When TiV6Mn2 in C2/m is calculated with r²SCAN, the cell volume V (Z = 2) is 231.1 Å³. We ran r2SCAN+rVV10 on orthorhombic PdLaCa in Cmcm and found that its cell volume V is 374.8 Å³ and its number of formula units Z is 4. When beta-CuBr in P63mc is calculated with LDA, the cell volume V is 85.22 Å³, the number of atoms in the cell is 4 and the volume per atom is 21.30 Å³. We ran MACE-MPA-0+D3(BJ) (machine-learned potential) on 15R-ZnS in R3m and found that its cell volume V (hexagonal axes, 30 atoms) is 585.1 Å³ and its volume per atom is 19.50 Å³. We ran PBE+D3 on monazite europium phosphate and found that its cell volume V (24 atoms) is 289.4 Å³. When monoclinic W2Cr in C2/m is calculated with GGA-PBEsol, the cell volume V (Z = 4) is 171.7 Å³. When rhombohedral AuAg3Se2 in R32 is calculated with GGA-PBEsol, the cell volume V (hexagonal axes, 18 atoms) is 383.5 Å³. When monoclinic In4BAs2Sb3 in Cm is calculated with GGA-PBEsol, the cell volume V (Z = 2) is 563.7 Å³ and the volume per atom is 28.19 Å³. When tetragonal BaNa4I5 in P4/nmm is calculated with r²SCAN, the cell volume V (20 atoms) is 734.0 Å³ and the volume per atom is 36.70 Å³. When tetragonal Al2Mn in I4/mmm is calculated with r²SCAN, the cell volume V (Z = 2) is 86.22 Å³. We ran r2SCAN+rVV10 on rhombohedral TlNaCsSb in R3m and found that its cell volume V (hexagonal axes) is 472.0 Å³ and its number of formula units Z is 3. We ran vdW-DF-C09 on B2 AgZn and found that its cell volume V is 30.28 Å³ and its number of formula units Z is 1. We ran r²SCAN on tetragonal Rb2AsOF5 in I4mm and found that its cell volume V (18 atoms) is 313.5 Å³ and its volume per atom is 17.41 Å³. When monoclinic IrPTe in P21/c is calculated with r²SCAN, the cell volume V (12 atoms) is 231.8 Å³ and the volume per atom is 19.32 Å³. We ran r²SCAN on monoclinic Nb3SrO7N in Cm and found that its cell volume V (48 atoms) is 689.8 Å³. We ran GGA-PBE on orthorhombic Pb2Ni2MnY in Amm2 and found that its cell volume V (Z = 6) is 702.4 Å³ and its volume per atom is 19.51 Å³.